| crystal | space group | method | remark | M_tot [μB per formula unit] |
|---|---|---|---|---|
| Gd₃C | Immm | PBEsol | another spin order may be lower | 22.76 |